Calculated properties

* Ti5VZn4 (P4/mmm, no. 123): r²SCAN ρλ along the worst axis 83.1 ×10⁻¹⁶ Ω m²
* tetragonal CuAl2 (101)/orthorhombic SrSn (001) junction: r2SCAN+rVV10 work of separation 1.51 J/m2, shortest distance across the interface 2.58 Å, work function difference (CuAl2 minus SrSn) 1.25 eV
* ilmenite-type MnNiO3, -1% equibiaxial strain in (0001): PET-OMat-S (machine-learned potential) cell volume per atom 10 Å^3/atom
* GeS2 (P4_2/nmc, no. 137), point defect Li(Ge), sublattice concentration 1/8: r2SCAN+D3(BJ) (remark: doubtful) optical extinction coefficient at a wavelength of 589 nm 0.197, optical extinction coefficient at a wavelength of 193 nm 1.867
* La2PtZn3Ga4 (P-4m2, no. 115), neutral point defect V(Ga) (site 2 of 3), 40-site supercell: HSE mean density of states in a window of roughly ±0.4 eV centred on EF 0.390 states/eV per atom
* Sc3AlO (Pm-3m, no. 221), (110) facet: r²SCAN E_surf 1.6 J/m2
* K3Li2AlF9 (P-3m1, no. 164): r²SCAN density of states at the Fermi energy 0.19 per eV per atom
* FeCo4Ga3 (P4/mmm, no. 123): r²SCAN net magnetic moment μ 0.7 μB/atom
* TaNbCo4Al2 (P4/mmm, no. 123): GGA-PBEsol cell volume per atom 13 Å^3/atom
* NiRh3Ga2 (P-3m1, no. 164): r²SCAN stiffness matrix element C11 355 GPa, stiffness matrix element C12 162 GPa, stiffness matrix element C13 136 GPa, stiffness matrix element C33 381 GPa, stiffness matrix element C44 88.1 GPa, stiffness matrix element C14 -25.9 GPa
* C22H32Te4 (P-1, no. 2): DD-PBE0 theoretical lowest direct bandgap 2.362 eV
* Cs2AgBiCl6 double perovskite, valence-band holes: r2SCAN + spin-orbit coupling Seebeck coefficient at 300 K and a carrier concentration of 1e+18 cm⁻³ 521 μV/K, Seebeck coefficient at 300 K and a carrier concentration of 1e+19 cm⁻³ 326 μV/K, Seebeck coefficient at 300 K and a carrier concentration of 1e+20 cm⁻³ 155 μV/K, Seebeck coefficient at 300 K and a carrier concentration of 1e+21 cm⁻³ 31 μV/K
* monoclinic CaGe2O5, point defect Sb(Ge), 4a site at (0, 0, 0): DD-RSH-CAM E(+1/−1) - E_VBM 5.76 eV, E_CBM - E(+1/−1) 0.61 eV
* Gd2Cr3O12 (Pba2, no. 32): HSE theoretical bandgap energy 3.5 eV
* BeTe (F-43m), +0.8% biaxial strain in the (111) plane: GGA-PBEsol cell volume per atom 22 Å^3/atom
* IrB2 (C2/m): r²SCAN formation energy 0.0 eV/atom
* RbK2Bi (P-6m2): r2SCAN+rVV10 nearest-neighbour bond length d(K–Bi) 3.57 Å, Rb–Rb nearest-neighbor distance 3.70 Å
* Li3Sc3TiTe8 (R-3m, no. 166): r2SCAN+rVV10 absolute value of eQV_zz/h at the scandium nucleus 3.83 MHz, highest ν_NQR(Sc) 0.818 MHz, electric field gradient Vzz at Ti -1.04 ×10²¹ V/m², EFG asymmetry parameter η at the Ti site 0.00, absolute value of eQV_zz/h at the titanium nucleus 6.24 MHz, highest ν_NQR(Ti) 1.34 MHz
* LuBr2Cl (C2, no. 5): r2SCAN+rVV10 energy above hull (E_hull) 2 meV atom⁻¹, E_coh 4.46 eV/atom, crystallographic density Dx 4.90 g/cc
* Ca2ZrSnO6 (R3, no. 146): r²SCAN compression modulus 160 GPa
* Ag2ZnF6 (P21/c): r²SCAN energy separation to the next valence band of the same spin 0.00 eV
* alpha-CaF2, H(i)-Y(Ca): HSE (remark: Y_Ca–H_i(+2) is lower with its parts further apart) metastable E(+2/+1) - E_VBM 5.77 eV, metastable E_CBM - E(+2/+1) 3.68 eV
* LaInGeS4 (P2_1, no. 4), point defect Sn(In): r2SCAN+rVV10 with HSE06 band edges E(+1/−1) - E_VBM 1.33 eV, E_CBM - E(+1/−1) 0.84 eV
* C10H12BrNO4 (P-1, no. 2): r2SCAN+rVV10 electric field gradient Vzz at N -2.42 ×10²¹ V/m², EFG asymmetry parameter η at the N site 0.08, absolute value of eQV_zz/h at the nitrogen nucleus 1.20 MHz, highest ν_NQR(N) 0.924 MHz, electric field gradient Vzz at Br 73.6 ×10²¹ V/m², EFG asymmetry parameter η at the Br site 0.01
* K2Cu(C2O4)2·4H2O (P21/c): r2SCAN+rVV10 shifted to the HSE06 gap absorption threshold for vertical transitions at α = 1 μm⁻¹ 4.89 eV, theoretical offset of the absorption onset above the band gap 0.64 eV, absorption threshold for vertical transitions at α = 10 μm⁻¹ 5.30 eV, α_direct at λ = 589 nm 0.00 per μm, limiting efficiency of a 0.5-micrometre-thick solar cell based on the direct absorption spectrum 0.0 %
* KZn4P3 (R-3m, no. 166), (11-20) facet, 4.0 Å thick: HSE mean nearest-neighbour (NN) spacing 2.440 Å, slab thickness between the outermost nuclei 2.975 Å, min. internuclear distance 2.269 Å
* Er5Ir4Si10 (P4/mbm, no. 127): r²SCAN number of 5d electrons per erbium atom in filled states 2.3, centre of gravity of the occupied Er 5d states with respect to the Fermi energy -3.16 eV, number of 5d electrons per iridium atom in filled states 8.1, centre of gravity of the occupied Ir 5d states with respect to the Fermi energy -3.67 eV, number of 3p electrons per silicon atom in filled states 2.8, centre of gravity of the occupied Si 3p states with respect to the Fermi energy -3.64 eV
* Ba2LaTaO6 (R-3, no. 148), point defect Pd(Ta), sublattice concentration 1/4: MGGAC total spin magnetic moment of the cell 1.001 Bohr magnetons, maximum atom-resolved spin moment 0.314 Bohr magnetons
* antiperovskite Co3InN: r2SCAN + spin-orbit coupling local orbital moment on Co for spin quantisation along the a axis 0.014 Bohr magnetons, local orbital moment on N for spin quantisation along the a axis 0.004 Bohr magnetons
* Mg2Cr2O7 (P-1): r2SCAN+U saturation magnetization 0.18 T
* TlCeNiSe3 (P21/m): r2SCAN+rVV10 number of 3d electrons per nickel atom in filled states 8.6, centre of gravity of the occupied Ni 3d states with respect to the Fermi energy -2.30 eV, number of 4p electrons per selenium atom in filled states 4.5, centre of gravity of the occupied Se 4p states with respect to the Fermi energy -2.73 eV
* Ta3NbS8 (R-3m, no. 166): r2SCAN+rVV10 L* 70, a* -2, b* value 28, CIE 1976 a,b chroma 28